| Compound | Symmetry | Theory | Result |
|---|---|---|---|
| In₂Ga₃AlAs₆ | #115 | r2SCAN | conventional cell volume (12 atoms) 295.2 Å³ |
| NiSi | #59 | PBE | conventional cell volume (4 atoms) 46.80 Å³ |
| CrV₂NbN₄ | #119 | PET-OMat-S (machine-learned potential) | conventional cell volume (Z = 2) 151.4 Å³ |
| Cs2LiScCl6 | R-3m | PET-MAD-S 1.6 (machine-learned potential) | conventional cell volume (hexagonal axes) 1662 Å³; number of atoms in the cell 60; volume per atom 27.70 Å³ |
| Pd3MgO6 | Cmmm | r2SCAN | conventional cell volume (Z = 2) 219.2 Å³ |
| B2 VRu | Pm-3m | HSE06 | conventional cell volume (2 atoms) 26.20 Å³; volume per atom 13.10 Å³ |
| CsCl-type CaHg | - | r2SCAN | conventional cell volume 52.94 Å³; number of atoms in the cell 2 |
| Lu₂TeH₄ | #166 | r2SCAN | conventional cell volume (hexagonal axes) 267.8 Å³; number of formula units Z 3 |